Simulation summary

HSE06 gives Hg2Cd4S3Te3 (Cm) an avg. distance from Hg to its 4 NNs of 2.678 Å.